{"formula": "CsIr2Si2", "sg": "I4/mmm", "xc": "r²SCAN", "calculated density [g/cm³]": 7.84, "cohesive energy (E_coh) [eV atom⁻¹]": 5.36, "density of states at the Fermi energy [per eV per atom]": 0.49}
{"formula": "ZrSi2N4", "sg": "P-3m1", "xc": "r²SCAN", "calculated density [g/cm³]": 4.28, "energy above the lowest-energy combination of other phases [meV/atom]": 256, "cohesive energy (E_coh) [eV atom⁻¹]": 6.08}
{"formula": "WIn3Al8Sb12", "sg": "P1", "xc": "r²SCAN+rVV10", "calculated density [g/cm³]": 5.00, "energy above the lowest-energy combination of other phases [meV/atom]": 159, "cohesive energy (E_coh) [eV atom⁻¹]": 3.38}
{"formula": "SiS", "sg": "Imma", "xc": "r²SCAN+D3(BJ)", "calculated density [g/cm³]": 2.115, "⟨d_NN⟩ [Å]": 2.147, "unit cell dimension a [Å]": 3.307, "unit-cell parameter b [Å]": 3.919, "c-axis length [Å]": 14.58, "mean distance d_avg of the 2 nearest atoms from the S site [Å]": 2.147, "experiment": "SiS (phase not stated): density = 1.853 g/cm³ (288 K)"}
{"formula": "Cd7SeTe6", "sg": "R3m", "xc": "r²SCAN", "calculated density [g/cm³]": 5.641, "⟨d_NN⟩ [Å]": 2.798, "unit cell dimension a [Å]": 4.597, "c-axis length [Å]": 78.74, "mean distance d_avg of the 4 nearest atoms from the Cd site [Å]": 2.815}
{"formula": "MnRhGa", "sg": "P6_3/mmc", "xc": "r²SCAN", "calculated density [g/cm³]": 8.88}
{"formula": "InGaTeSe", "sg": "R3m", "xc": "r²SCAN+rVV10", "calculated density [g/cm³]": 5.41, "energy above the lowest-energy combination of other phases [meV/atom]": 29, "cohesive energy (E_coh) [eV atom⁻¹]": 3.23}
{"formula": "DyAlO3 perovskite", "xc": "r²SCAN", "calculated density [g/cm³]": 7.78, "energy above the lowest-energy combination of other phases [meV/atom]": -10, "experiment": "density = 7.702 g/cm³ (perovskite, from unit-cell volume)"}